Calculated properties

Within r2SCAN, orthorhombic Ga₂CoY (Cmmm, #65) is found to have a cell volume of 286.6 Å³ and a number of formula units Z of 4. YPtSb (F-43m) was studied in r2SCAN+rVV10, where its unit-cell volume equals 282.3 Å³, its number of atoms in the cell equals 12 and its volume per atom equals 23.52 Å³. Within PET-OMAD-S (machine-learned potential), trigonal Hg₃SeTe₂ (P3m1, #156) is found to have a unit cell volume of 196.2 Å³ and a number of formula units Z of 1. K4SrSe2F2 (P4/mmm) was studied in PBE+D3(BJ), where its unit-cell volume (Z = 1) equals 323.5 Å³ and its volume per atom equals 35.94 Å³. orthorhombic Ge₇Sn₃ (Imm2, #44) was studied in r2SCAN, where its unit cell volume equals 527.7 Å³ and its number of atoms in the cell equals 20. MnFePd3Ni3 (Pmmm) was studied in PBEsol, where its volume of the conventional unit cell (Z = 1) equals 100.3 Å³ and its volume per atom equals 12.53 Å³. tetragonal Pb₄S₂SeTe (I-4m2, #119) was studied in HSE06, where its volume of the unit cell equals 471.1 Å³, its number of formula units Z equals 2 and its volume per atom equals 29.45 Å³. KAgFe2Te4 (P2) was studied in r2SCAN, where its unit cell volume (Z = 1) equals 275.3 Å³. Tl3CeY2Te6 (C2/m) was studied in r2SCAN+rVV10, where its unit cell volume (Z = 2) equals 839.0 Å³. Within r2SCAN+rVV10, rhombohedral BSe (R-3m, #166) is found to have a cell volume (hexagonal axes) of 195.1 Å³, a number of formula units Z of 6 and a volume per atom of 16.26 Å³. cubic YAgRb₂F₆ (Fm-3m, #225) was studied in r2SCAN, where its conventional cell volume equals 753.2 Å³ and its number of formula units Z equals 4. trigonal HgO (P3₂21, #154) was studied in rev-vdW-DF2 (remark: doubtful), where its conventional cell volume (Z = 3) equals 99.85 Å³.